{"compound": "Y2Pd6Si", "space_group": "R-3m", "method": "PBEsol+DMFT", "Sommerfeld constant [mJ/(mol K²)]": 6.696}
{"compound": "Fe5Zn", "space_group": "Cmmm", "method": "DFT-r2SCAN", "energy above the hull (EAH) [meV per atom]": 22, "E_coh [eV/atom]": 4.12, "density of states at the Fermi energy [per eV per atom]": 0.47, "bare linear specific-heat coefficient γb [mJ/(mol K²)]": 6.66, "calculated density [g/cc]": 7.95}
{"compound": "V12P7", "space_group": "P-6", "method": "DFT-r2SCAN", "energy above the hull (EAH) [meV per atom]": 0.0, "E_coh [eV/atom]": 5.11, "density of states at the Fermi energy [per eV per atom]": 0.49, "bare linear specific-heat coefficient γb [mJ/(mol K²)]": 21.8, "calculated density [g/cc]": 5.75, "experiment": "V12P7 (anti-Th7S12 type, P63/m): density 5.6 g/cm³ (X-ray diffraction)"}
{"compound": "CaPdCuGa2", "space_group": "I-4m2", "system": "at 10 GPa", "method": "PBEsol+DMFT", "Sommerfeld constant [mJ/(mol K²)]": 5.610}
{"compound": "LaYCu2O2Se2", "space_group": "P4mm", "method": "DFT-r2SCAN", "isochoric heat capacity CV at T = 50 K [J/(mol K)]": 65.6, "isochoric heat capacity CV at T = 100 K [J/(mol K)]": 120.0, "isochoric heat capacity CV at T = 200 K [J/(mol K)]": 164.0, "isochoric heat capacity CV at T = 298 K [J/(mol K)]": 180.8, "isochoric heat capacity CV at T = 600 K [J/(mol K)]": 194.4, "isochoric heat capacity CV at T = 1000 K [J/(mol K)]": 197.6}
{"compound": "CrRhGeO6", "space_group": "P42nm", "method": "r2SCAN+U", "energy above the hull (EAH) [meV per atom]": 31, "density of states at the Fermi energy [per eV per atom]": 0.08, "bare linear specific-heat coefficient γb [mJ/(mol K²)]": 1.62, "calculated density [g/cc]": 6.10}
{"compound": "Sr2CuAuP2", "space_group": "P-6m2", "method": "DFT-r2SCAN", "energy above the hull (EAH) [meV per atom]": 21, "E_coh [eV/atom]": 3.93, "density of states at the Fermi energy [per eV per atom]": 0.10, "bare linear specific-heat coefficient γb [mJ/(mol K²)]": 1.44, "calculated density [g/cc]": 6.25, "E_form (SOC) [eV/atom]": -0.992}
{"compound": "CoPd2Pt6", "space_group": "P-6m2", "method": "DFT-r2SCAN", "energy above the hull (EAH) [meV per atom]": 73, "E_coh [eV/atom]": 5.24, "density of states at the Fermi energy [per eV per atom]": 1.11, "bare linear specific-heat coefficient γb [mJ/(mol K²)]": 23.49, "calculated density [g/cc]": 17.74, "E_form (SOC) [eV/atom]": -0.012}